Simulation summary

Calculations on CsScP$_{2}$Se$_{7}$ [C2, no. 5] with r2SCAN+rVV10 yield an energy above hull of 0.0 meV/atom, a cohesive energy of 3.62 eV/atom and a density of 4.09 g/cm³.
With r2SCAN, we obtain for Ba$_{6}$Nb$_{2}$O$_{11}$ [P1, no. 1] an elastic constant (C11) of 121 GPa, an elastic constant (C12) of 61.8 GPa, an elastic constant (C13) of 60.6 GPa, an elastic constant (C22) of 132 GPa, an elastic constant (C23) of 64.9 GPa and an elastic constant (C33) of 165 GPa.
Calculations on CaAg$_{5}$Sn$_{2}$ [Immm, no. 71] with r2SCAN yield a plasma frequency of 5.22 eV, a rms Fermi velocity of 8.08 ×10⁵ m/s, a resistivity times mean free path of 15.1 ×10⁻¹⁶ Ω m², a lowest plasma frequency of 4.99 eV, a highest plasma frequency of 5.59 eV and a resistivity times mean free path along best axis of 13.0 ×10⁻¹⁶ Ω m².
With r2SCAN+rVV10, we obtain for cubic LaH$_{2}$(110)/cubic AlP(110) a shortest distance across of 2.58 Å and an interface dipole of -2.48 eV.
With MS-PBEl, we obtain for CdCrRh$_{4}$Ga$_{2}$ [P4/mmm, no. 123] (remark: doubtful: it includes the strain energy of another functional's geometry) a formation energy of -0.4 eV per atom.
With r2SCAN and HSE06, we obtain for KGd(CO$_{3}$)F$_{2}$ [Fddd, no. 70] a strongest infrared line of 1389 cm-1, a strongest infrared line's intensity of 1838 km/mol, a total infrared intensity of 4800 km/mol and a highest polar longitudinal frequency of 1536 cm-1.
Calculations on the $\mathrm{Li_{Mg}}$ defect in Ba$_{2}$Mg(BO$_{3}$)$_{2}$ [R$\bar{3}$m, no. 166] (in the growth environment that most promotes this defect) with r2SCAN with HSE06 band edges (remark: further charges may be stable) yield a formation energy with Fermi level in mid gap of -0.75 eV.
Calculations on Ca3Zn7Ga4 [C2/m] with r2SCAN yield an elastic constant (C46) of -7.4 GPa.